Be₁₃AsTe₁₂ (No. 1), distant pair by r2SCAN+D3(BJ) (remark: doubtful) -> energy change ΔE on forming the pair from isolated defects 0.013 eV
Hf₁₄SrSi₉ (No. 1), distant pair by r2SCAN (remark: doubtful: the reference from which the result counts may be unsound) -> energy change ΔE on forming the pair from isolated defects 1.022 eV